{"formula": "Cs2MoO2S2", "sg": "C2/c, No. 15", "xc": "r2SCAN+rVV10", "elastic stiffness constant C46 [GPa]": 0.5}